cubic CoPd (Pm3̄m, cubic); GGA-PBE (remark: other calculations of this phase find no net moment); total magnetic moment per formula unit: 2.26 μB
orthorhombic BaHfWO₆ (P2₁2₁2₁, orthorhombic); r²SCAN; net magnetisation per formula unit: 0.00 μ_B
cubic KBaCrF₆ (F4̄3m, cubic); r2SCAN+U (remark: the magnetic order is undecided); net magnetisation: 0.00 μB per formula unit
NiAs-type TiAs (P6₃/mmc, hexagonal); r²SCAN; total spin moment per formula unit: 0.00 μB
tetragonal Sr₃La₂Al₂O₇(O₂)₂ (I4/mmm, tetragonal); r²SCAN; total magnetic moment per formula unit: 0.00 μB
cubic CoPb₂TeO₆ (Fm3̄m, cubic); revPBE (remark: not the ground state); net moment: 3.04 μB/formula unit
filled skutterudite LaFe₄P₁₂; r²SCAN; net magnetisation: 0.00 μB per formula unit
tetragonal BaSr₂Ru₃O₉ (P4/mmm, tetragonal); optB88-vdW (remark: another spin order may be lower); net magnetic moment: 4.33 μB per formula unit
EuVF6 (R-3); r2SCAN+U; magnetic moment: 8.0 μB per formula unit
monoclinic Na₄MgWO₆ (C2, monoclinic); r2SCAN+rVV10; magnetic moment: 0.00 μB/formula unit
hexagonal NiCu₁₅ (P6̄m2, hexagonal); r²SCAN; magnetic moment per formula unit: 0.00 μB
orthorhombic VNbO₄ (Cmm2, orthorhombic); AM05 (remark: other calculations of this phase find no net moment); magnetic moment: 1.98 μB/formula unit
inverse Heusler Mn2FeAl (F-43m); r²SCAN (remark: another spin order may be lower); magnetic moment: 9.07 μB per formula unit
BaAlO(BO3) (P212121); r²SCAN; net magnetic moment: 0.00 μB per formula unit
Fe5Pd (P-3m1); r²SCAN (remark: not the ground state); net moment: 14.29 μB/formula unit
orthorhombic GeSb₃S₆ (Cmc2₁, orthorhombic); r2SCAN+rVV10; total magnetic moment: 0.00 μB/formula unit
perovskite GdMnO₃; r2SCAN0; net magnetic moment: 3.0 μB/formula unit
BaCo2S2 (I4/mmm); r²SCAN (remark: the magnetic order is undecided); magnetic moment per formula unit: 4.02 μB
Ra2LaCu2TaO8 (P4/mmm); r2SCAN+U; total magnetic moment: 0.00 μB per formula unit
cubic Cs₂ReCl₆ (Fm3̄m, cubic); DFT-LDA (remark: other calculations of this phase find no net moment); total magnetic moment: 3.00 μB per formula unit
NaFe2(PO4)2 (Pmma); r2SCAN+U; net moment: 0.01 μB/formula unit
cubic CaCePt₄ (F4̄3m, cubic); r²SCAN; total spin moment: 0.00 μB per formula unit
monoclinic GeAs; rev-vdW-DF2; net magnetic moment: 0.00 μB/formula unit
BaIr2BP (P4/nmm); r²SCAN; magnetic moment: 0.00 μB per formula unit